DFT results

hexagonal MgPo (P63mc, #186) by HSEsol => formation energy -0.75 eV atom⁻¹
Li2CoIn (I-4m2) by r2SCAN => formation energy -0.05 eV atom⁻¹